Simulation summary

Calculations on TiN (space group P63/mmc) with PBEsol yield a unit-cell volume (4 atoms) of 37.14 Å³.

Calculations on Al1 In2 Sb3 (space group I-4m2) with LDA yield a unit-cell volume (Z = 2) of 377.3 Å³ and a volume per atom of 31.44 Å³.

With HSE12s, we obtain for Ir1 Nb1 Si1 (space group Pnma) a cell volume of 174.4 Å³, a number of formula units Z of 4 and a volume per atom of 14.53 Å³.

With r2SCAN+D3(BJ)-ATM, we obtain for C6H14N4O4S2 (space group P-1) a unit cell volume (Z = 1) of 303.8 Å³ and a volume per atom of 10.13 Å³.

Calculations on Sc6SnTe4S (space group C2/m) with r2SCAN yield a unit cell volume (24 atoms) of 580.9 Å³.

With PBE, we obtain for Hf1 O6 Ta2 (space group P-3m1) a unit-cell volume of 94.70 Å³, a number of atoms in the cell of 9 and a volume per atom of 10.52 Å³.

With PBEsol, we obtain for Heusler MgNi2In a unit cell volume of 226.7 Å³ and a number of formula units Z of 4.

Calculations on InSc4N5 (space group I4/m) with r2SCAN yield a volume of the conventional unit cell of 234.3 Å³ and a number of formula units Z of 2.

Calculations on Li2TlBiMgSe4 (space group R3m) with r2SCAN yield a conventional cell volume (hexagonal axes) of 673.9 Å³ and a number of formula units Z of 3.

Calculations on rock-salt AgCl (space group Fm-3m) with r2SCAN yield a conventional cell volume (8 atoms) of 170.6 Å³ and a volume per atom of 21.32 Å³.

Calculations on Ge1 Pt1 Zr1 (space group F-43m) with PET-MAD-S 1.6 (machine-learned potential) yield a volume of the conventional unit cell of 235.3 Å³ and a number of formula units Z of 4.

Calculations on Al1 Au2 Cd1 Ga1 S8 Zn3 (space group P1) with r2SCAN yield a cell volume of 338.6 Å³, a number of formula units Z of 1 and a volume per atom of 21.16 Å³.

Calculations on Cs1 La1 O7 P2 (space group P4/mmm) with r2SCAN yield a unit cell volume of 136.1 Å³ and a number of formula units Z of 1.

With HSE06, we obtain for Si2 Th3 (space group P4/mbm) a unit-cell volume of 256.3 Å³ and a number of formula units Z of 2.

With PBE, we obtain for RbPF6 (space group C2/c) a cell volume V (32 atoms) of 540.2 Å³.

With r2SCAN, we obtain for In4 Pt2 Zr5 (space group Pbam) a unit cell volume of 460.0 Å³, a number of atoms in the cell of 22 and a volume per atom of 20.91 Å³.

Calculations on alpha-PbO2-type CaCl2 with r2SCAN+rVV10 yield a volume of the unit cell of 326.6 Å³, a number of formula units Z of 4 and a volume per atom of 27.22 Å³.

Calculations on Al1 As1 In2 Sb2 (space group F222) with TPSS yield a conventional cell volume (24 atoms) of 591.0 Å³.

With r2SCAN, we obtain for t-Te a cell volume V of 108.6 Å³ and a number of atoms in the cell of 3.

With r2SCAN, we obtain for As1 S2 Sc1 (space group P1) a unit cell volume of 193.3 Å³ and a number of formula units Z of 2.

Calculations on Bi1 P1 Pt2 Sr1 (space group I4mm) with r2SCAN yield a volume of the unit cell of 222.5 Å³ and a number of formula units Z of 2.

Calculations on V3Si2O8 (space group P21/c) with HSE06 yield a unit cell volume (Z = 2) of 283.7 Å³ and a volume per atom of 10.91 Å³.

With SevenNet-0 (machine-learned potential), we obtain for TiZrCrN3 (space group I4mm) a cell volume of 125.3 Å³ and a number of atoms in the cell of 12.

With LDA+SOC, we obtain for cubic LuCu5 a cell volume V (24 atoms) of 310.7 Å³.

With r2SCAN, we obtain for Mg3 Mo1 N4 (space group Pmn21) a unit cell volume (16 atoms) of 204.5 Å³.

Calculations on C18H12Lu2O14 (space group P-1) with r2SCAN+rVV10 yield a cell volume of 476.6 Å³, a number of formula units Z of 1 and a volume per atom of 10.36 Å³.

With PBE, we obtain for Ge1 O4 Zr1 (space group Cmmm) a cell volume V (Z = 2) of 137.7 Å³ and a volume per atom of 11.47 Å³.

With PBEsol, we obtain for Al1 Cr4 N3 (space group P63/mmc) a cell volume V of 154.5 Å³ and a number of atoms in the cell of 16.

With SevenNet-0 (machine-learned potential), we obtain for K3 Nb2 O9 Ta1 (space group Cmmm) a cell volume V (Z = 2) of 398.2 Å³.

With GFN1-xTB (tight binding), we obtain for SiGe (space group Pnma) a volume of the conventional unit cell of 184.8 Å³ and a number of formula units Z of 4.

Calculations on YSi2 (space group P6/mmm) with HSE06 yield a unit cell volume of 56.97 Å³, a number of atoms in the cell of 3 and a volume per atom of 18.99 Å³.

Calculations on Ag1 Au1 Ni6 (space group P4/mmm) with PBEsol yield a volume of the conventional unit cell (Z = 1) of 95.85 Å³.